## tetragonal Mg5Cd2Ga (I4/mcm)
r²SCAN results
total magnetic moment: 0.00 μB/formula unit

## hexagonal ReRuIr2 (P-6m2)
r²SCAN results
net magnetic moment per formula unit: 0.00 μB